DFT results

| formula | space group | case | functional | remark | result |
|---|---|---|---|---|---|
| Re2Yb2SrBa3O12 | Cm, no. 8 | - | DFT-r2SCAN | - | N(EF) with SOC 0.53 per eV per atom |
| KRb5At6 | C2/m, no. 12 | - | r2SCAN+rVV10 | - | average volume of rubidium atoms by Bader partitioning 31.2 Å³; average volume of potassium atoms by Bader partitioning 24.2 Å³; average volume of astatine atoms by Bader partitioning 71.0 Å³ |
| Ti2Ge3Si | C2221 | - | DFT-r2SCAN | - | axial strain εa (%) at a volume strain of 1% 0.37; Δb/b (%) per 1% ΔV/V 0.41; percent c-axis strain at 1% volumetric strain 0.23 |
| Ba3Te3O8Br2 | Pnma, no. 62 | - | DFT-r2SCAN | - | electron effective mass along [010] 3.0 m_e; electron effective mass along the a axis 3.5 m_e |
| AgScBa2O4 | P4/mmm, no. 123 | - | DFT-r2SCAN | - | average electron effective mass 1.54 m_e |
| AlPSe4 | P-42c, no. 112 | - | r2SCAN+rVV10 | - | E_above_hull 0.0 meV atom⁻¹; E_coh 3.49 eV atom⁻¹; crystal density 3.76 g/cm³ |
| YTlSe2 | R-3m, no. 166 | - | r2SCAN+rVV10 shifted to the HSE06 gap | - | ordinary refractive index at 589 nm 2.94; refractive index along the c axis at 589 nm 3.08 |
| CaMoxMn1−xO3 (x = 0.75) | Pnma, no. 62 | configurationally random alloy | r2SCAN+U | - | average magnitude of the local Mo spin moment (atomic spheres) 0.72 μ_B; average magnitude of the local Mn spin moment (atomic spheres) 3.64 μ_B |
| Nb2Ti2C3 | C2/m, no. 12 | - | r2SCAN+DMFT at 600 K with a fixed double counting, paramagnetic | - | DMFT-calculated electronic gap of the paramagnet 0.0 eV; DMFT mass renormalization 1.08; DMFT Sommerfeld coefficient per mole of formula units 5.4 mJ/(mol K²); maximum instantaneous local moment along a single axis (DMFT) 1.67 μ_B; largest persistent on-site moment along one axis in the paramagnetic DMFT solution 0.07 μ_B |
| a-Zr0.8La0.2O1.9 in contact with 4H-SiC | - | - | DFT-r2SCAN | a learned potential made the glass | gate insulator density ρ_ins 5.46 g/cm³; high-frequency dielectric constant of the insulator 4.41 |
| Be2LiNaAs2 | P-3m1, no. 164 | in the unit cell of NaLiBe2P2 | HSE12s | - | calculated lowest direct bandgap 2.546 eV |
| SnRbAs | P63mc, no. 186 | - | r2SCAN+rVV10 | - | heat of formation -0.5 eV atom⁻¹ |
| Sn2Pd | Pnnm, no. 58 | - | DFT-HSE06 | - | softest optical mode frequency at q = 0 (negative if unstable) 43.38 cm⁻¹ |
| MoBi2O6 | Pbca, no. 61 | - | DFT-r2SCAN | - | electron effective mass along the a axis 0.22 m_e; effective electron mass in the c direction 0.29 m_e |
| Rb2LiNdB2O6 | Pbcm, no. 57 | - | DFT-r2SCAN | - | effective electron mass in the c direction 0.46 m_e; electron effective mass along the a axis 0.55 m_e; electron effective mass along [010] 0.55 m_e |
| Hg2PtPd (112) surface | I4/mmm, no. 139 | - | DFT-r2SCAN | - | work function Φ 4.8 eV |
| Sr5V3O13 | P63/m | - | DFT-r2SCAN | - | (s11 + s12) at T = 0 K 8.55 1/TPa; elastic compliance S13 at 0 K -2.98 1/TPa; elastic compliance S33 at 0 K 8.89 1/TPa |
| Mo2W5V | I4/mmm, no. 139 | - | DFT-r2SCAN | - | 3d-projected local density of states at the Fermi level per eV per vanadium atom 0.59; 5d-projected local density of states at the Fermi level per eV per tungsten atom 0.31; 4d-projected local density of states at the Fermi level per eV per molybdenum atom 0.35 |
| LiNbSO6 | R3 | - | DD-RSH-CAM | - | calculated band gap Eg 4.6 eV |
| NbFeP | P21/m | - | DFT-r2SCAN | - | maximum sphere-projected spin moment 2.15 μ_B |
| Sn3Cu4MgSr2 | P-4m2, no. 115 | - | DFT-r2SCAN | - | DOS at EF 0.42 per eV per atom |
| GaPt6V | P4/mmm, no. 123 | - | DFT-r2SCAN | - | ωp 3.59 eV; root-mean-square Fermi velocity 3.44 ×10⁵ m/s; interconnect figure of merit ρλ 14.3 ×10⁻¹⁶ Ω m²; lowest plasma frequency ωp 2.76 eV; largest principal value of ωp 3.94 eV; figure of merit ρλ along the optimal transport axis 12.3 ×10⁻¹⁶ Ω m² |
| NbZn2Ag | P4/mmm | - | PET-OMAD-S (machine-learned potential) | - | softest optical mode frequency at q = 0 (negative if unstable) 97.78 cm⁻¹ |
| Sr2PtAg | Amm2 | - | DFT-r2SCAN | - | atomic volume 29 Å^3/atom |